{"compound": "YbAu2Si2", "space_group": "I4/mmm", "system": "(001) surface, ending in half a plane of Au over Si", "method": "r²SCAN", "vertical relaxation of surface gold (negative towards the centre of the slab) [Å]": -0.52}
{"compound": "bismuth scandium oxide (BiScO₄)", "space_group": "Cmmm, No. 65", "system": "native oxygen interstitial, at the chemical potentials of the host's decomposition phases", "method": "r2SCAN with HSE06 band edges", "midgap formation energy [eV]": 1.77}
{"compound": "tetragonal MoO₂(100) on SrTiO₃(100)", "method": "r2SCAN+rVV10", "shortest interatomic distance across the interface [Å]": 1.79, "interface dipole Δ [eV]": 1.25}
{"compound": "intermetallic Ba₆Sr₃Pd", "space_group": "R-3m, No. 166", "method": "r²SCAN", "elastic stiffness constant C11 [GPa]": 19.7, "elastic stiffness constant C12 [GPa]": 8.1, "elastic stiffness constant C13 [GPa]": 3.8, "elastic stiffness constant C33 [GPa]": 22.5, "elastic stiffness constant C44 [GPa]": 4.3, "elastic stiffness constant C14 [GPa]": 0.9}
{"compound": "BABF", "space_group": "P6₃/m, No. 176", "method": "r2SCAN+rVV10", "crystallographic density D_x [g cm⁻³]": 4.55, "energy relative to the most stable decomposition products [meV atom⁻¹]": -20, "cohesive energy of the solid [eV per atom]": 6.33}
{"compound": "intermetallic LaCoAl(100) surface", "space_group": "Pbcm, No. 57", "system": "thickness t = 5.6 Å", "method": "vdW-DF3-opt1", "density of electronic states g(E) within roughly 0.2 eV on either side of the Fermi level [states/eV per atom]": 0.777}
{"compound": "Na₃GeTe₃", "space_group": "P2₁/c, No. 14", "method": "r2SCAN+rVV10", "rms vibrational amplitude of Te in the a direction at 298 K [Å]": 0.157, "√⟨u_b²⟩ of Te at 298 K [Å]": 0.163, "Te c-axis RMS displacement at 298 K [Å]": 0.170}
{"compound": "intermetallic MgTiIrGa", "space_group": "F-43m, No. 216", "system": "+1% strain applied along the [111] axis", "method": "r²SCAN", "calculated bandgap [eV]": 1.20}